First-principles data

trigonal Ga3MoO6 in P-3m1 by HSE06 hybrid DFT -> calculated minimum direct energy gap 1.85 eV
monoclinic Cr3CoAs4 in P2/m by HSE06 hybrid DFT -> calculated Eg 0.00 eV
thorium(110)/zinc ferrite (110) interface by r2SCAN+rVV10 (remark: this method failed a lab check: work of separation) -> work of separation W_sep 4.19 J m⁻²
tetragonal YIr2In7 in I4/mmm by r2SCAN meta-GGA -> shear modulus G 39.0 GPa, modulus of elasticity in tension 102 GPa, negative ratio of transverse to axial strain 0.31, mass density 9.38 g/cm^3, B 88.2 GPa, A^U 0.09